DFT results

Within r2SCAN, cubic Ni<sub>6</sub>Ce<sub>3</sub>Si<sub>2</sub> (space group Im-3m, No. 229) is found to have an energy above the convex hull of 26 meV atom⁻¹, an E<sub>coh</sub> per atom of 5.02 eV per atom, a total density of states (TDOS) at E<sub>F</sub> of 0.94 per eV per atom, an unenhanced Sommerfeld coefficient γ of 24.3 mJ/(mol K²) and a D<sub>calc</sub> of 8.16 g/cm³.
hexagonal Au<sub>3</sub>Sr<sub>7</sub> (space group P6<sub>3</sub>mc, No. 186) was studied in r2SCAN, where its energy above the convex hull equals 0.0 meV atom⁻¹, its E<sub>coh</sub> per atom equals 2.82 eV per atom, its total density of states (TDOS) at E<sub>F</sub> equals 0.70 per eV per atom, its unenhanced Sommerfeld coefficient γ equals 16.6 mJ/(mol K²), its D<sub>calc</sub> equals 5.19 g/cm³ and its formation energy E<sub>f</sub> calculated with spin–orbit coupling (SOC) equals -0.540 eV per atom.
orthorhombic Rh<sub>3</sub>Sm<sub>2</sub>Ge<sub>5</sub> (space group Ibam, No. 72) was studied in r2SCAN, where its energy above the convex hull equals 0.0 meV atom⁻¹, its total density of states (TDOS) at E<sub>F</sub> equals 0.43 per eV per atom, its unenhanced Sommerfeld coefficient γ equals 10.1 mJ/(mol K²), its D<sub>calc</sub> equals 8.95 g/cm³ and its total mag. moment w/o 4f contribution equals 0.00 μB per formula unit.
Within r2SCAN, Y6SiAs2S3 (space group C2/m) is found to have an energy above the convex hull of 18 meV atom⁻¹, an E<sub>coh</sub> per atom of 5.59 eV per atom, a total density of states (TDOS) at E<sub>F</sub> of 0.25 per eV per atom, an unenhanced Sommerfeld coefficient γ of 7.2 mJ/(mol K²) and a D<sub>calc</sub> of 4.83 g/cm³.